Simulation summary

self-consistent phonons (a learned potential corrected by PBEsol, on DFT's structure as the potential relaxed it when warm) run on LiAlS2 (P212121), temperature: 300 finished: vibrational entropy at 300 K by SCPH in a potential corrected to PBEsol = 96.4 J/(mol K), dynamical stabilization temperature (SCPH, PBEsol-corrected potential) = 0.0 K
self-consistent phonons (a learned potential corrected by PBEsol, on DFT's structure as the potential relaxed it when warm) run on tetragonal thorium oxide sulfide (ThOS) (P4/nmm), temperature: 300 finished: vibrational entropy at 300 K by SCPH in a potential corrected to PBEsol = 78.6 J/(mol K), dynamical stabilization temperature (SCPH, PBEsol-corrected potential) = 0.0 K; vs experiment: standard entropy = 76.34 J/(mol K) (PbFCl type, 298.15 K, integrated measured heat capacity)
self-consistent phonons (a learned potential corrected by PBEsol, on DFT's structure as the potential relaxed it when warm) run on cubic AlNaCs2F6 (Fm-3m), temperature: 300 finished: vibrational entropy at 300 K by SCPH in a potential corrected to PBEsol = 291 J/(mol K), dynamical stabilization temperature (SCPH, PBEsol-corrected potential) = 0.0 K
self-consistent phonons (a learned potential corrected by PBEsol, on DFT's structure as the potential relaxed it when warm) run on rhombohedral potassium calcium triiodide (KCaI3) (R-3c), temperature: 300 finished: vibrational entropy at 300 K by SCPH in a potential corrected to PBEsol = 274.5 J/(mol K), dynamical stabilization temperature (SCPH, PBEsol-corrected potential) = 230 K